Simulation summary

Y8PtP3Te4 [R-3m] / r2SCAN+rVV10 / Y 4d contribution to N(EF) in states per eV per Y atom: 0.74 / Pt 5d contribution to N(EF) in states per eV per Pt atom: 0.13 / P 3p contribution to N(EF) in states per eV per P atom: 0.074 / Te 5s contribution to N(EF) in states per eV per Te atom: 0.005 / Te 5p contribution to N(EF) in states per eV per Te atom: 0.089